First-principles data

Calculations on monoclinic YAcNb$_{2}$O$_{8}$ [C2, #5] with DFT-r2SCAN yield a unit cell volume (24 atoms) of 328.3 Å³ and a volume per atom of 13.68 Å³.

Calculations on cubic Zn$_{7}$Al [Fm$\bar{3}$m, #225] with r2SCAN-L yield a unit cell volume of 477.9 Å³ and a number of atoms in the cell of 32.

Calculations on tetragonal CsCuCl$_{2}$ [P4/nmm, #129] with DFT (LDA) yield a unit cell volume (Z = 2) of 197.7 Å³.

Calculations on LaH3 [Fm-3m] with DFT (LDA) yield a unit cell volume of 163.2 Å³, a number of formula units Z of 4 and a volume per atom of 10.20 Å³.

With PET-MAD-S 1.6 (machine-learned potential), we obtain for tetragonal HfTa$_{2}$Si$_{2}$ [P4/mbm, #127] a unit cell volume of 162.4 Å³, a number of atoms in the cell of 10 and a volume per atom of 16.24 Å³.

Calculations on Zr7P4O8 [P-1] with DFT-PBEsol yield a unit cell volume (Z = 1) of 299.5 Å³.

With MACE-MPA-0 (machine-learned potential), we obtain for YLaTa2O8 [C2] a unit cell volume (Z = 2) of 320.3 Å³.

With r2SCAN+rVV10, we obtain for orthorhombic GaScInN$_{3}$ [Imm2, #44] a unit cell volume of 134.2 Å³ and a number of atoms in the cell of 12.

With BLYP, we obtain for β-FeB [Pnma] a unit cell volume (Z = 4) of 66.08 Å³.

With DFT-r2SCAN, we obtain for monoclinic Ca$_{2}$P$_{2}$Se$_{6}$ [P2$_{1}$/c, #14] a unit cell volume (20 atoms) of 505.8 Å³.

Calculations on Ca2VO3F [P4/nmm] with PBE+U yield a unit cell volume of 185.6 Å³ and a number of atoms in the cell of 14.

Calculations on rhombohedral Sn$_{2}$SeS$_{3}$ [R$\bar{3}$m, #166] with DFT-r2SCAN yield a unit cell volume (hexagonal axes, 36 atoms) of 884.1 Å³.

With DFT-r2SCAN, we obtain for tetragonal TbCuSb$_{2}$ [P4/nmm, #129] a unit cell volume (8 atoms) of 183.6 Å³ and a volume per atom of 22.94 Å³.

With revPBE, we obtain for B2 AlPt a unit cell volume (2 atoms) of 29.85 Å³.

With DFT-HSE06, we obtain for cubic calcium zirconate a unit cell volume (5 atoms) of 69.10 Å³.

Calculations on orthorhombic Ba$_{2}$MgSe$_{4}$ [C222, #21] with r2SCAN+rVV10 yield a unit cell volume of 417.9 Å³ and a number of atoms in the cell of 14.

Calculations on monoclinic Si$_{4}$PN$_{3}$ [C2/m, #12] with DFT-r2SCAN yield a unit cell volume of 453.1 Å³ and a number of atoms in the cell of 32.

With DFT-HSE06, we obtain for rhombohedral NbWCo$_{9}$Cu [R3m, #160] (remark: doubtful: the cell isn't fully relaxed) a unit cell volume (hexagonal axes) of 450.5 Å³ and a number of formula units Z of 3.

Calculations on orthorhombic Ca$_{4}$AuCu$_{3}$ [Pmm2, #25] with DFT-r2SCAN yield a unit cell volume (8 atoms) of 193.2 Å³.

With DFT-PBEsol, we obtain for D022 NbPd$_{3}$ [I4/mmm, #139] a unit cell volume (8 atoms) of 119.6 Å³.

Calculations on rhombohedral Y$_{2}$C$_{3}$N$_{6}$ [R$\bar{3}$c, #167] with DFT-HSE06 yield a unit cell volume (hexagonal axes, Z = 6) of 1070 Å³.

With DFT-PBEsol, we obtain for PtPd5 [Cmmm] a unit cell volume of 175.3 Å³, a number of formula units Z of 2 and a volume per atom of 14.61 Å³.

With DFT-PBE, we obtain for hexagonal close-packed nickel a unit cell volume of 21.80 Å³ and a number of atoms in the cell of 2.

Calculations on orthorhombic SrCa$_{3}$S$_{4}$ [Cmmm, #65] with DFT-r2SCAN yield a unit cell volume of 387.6 Å³, a number of formula units Z of 2 and a volume per atom of 24.23 Å³.